Task: estimate the vdW-DF-cx result for Li2PdCl6 [P-31m].
Answer: net moment per formula unit 0.00 μB

Q: What does DFT-PBEsol give for MnCu3 [Pm-3m] (remark: not the ground state)?
A: The total magnetic moment per formula unit is 3.87 Bohr magnetons.

Task: estimate the hybrid DFT (HSE06) result for In2GeS [I-42d].
Answer: net magnetic moment 0.00 μB per formula unit

Q: What does r2SCAN+rVV10 give for Rh2UO6 [P-31m]?
A: The total magnetic moment per formula unit is 0.00 μB.

Task: estimate the DFT (r2SCAN) result for corundum V2O3 [R-3c] (remark: other calculations of this phase find no net moment).
Answer: magnetic moment 2.57 μB/formula unit

Q: What does DFT (r2SCAN) give for Ce3Ni7Al13Ge6 [R3m] (remark: the magnetic order is undecided)?
A: The magnetic moment is 3.2 μB per formula unit.

Task: estimate the DFT (r2SCAN) result for Ti5Co4Al [P4/mmm] (remark: doubtful).
Answer: net moment 3.88 μB/formula unit

Task: estimate the DFT (r2SCAN) result for TaW3B4 [Pmm2].
Answer: net moment per formula unit 0.00 μB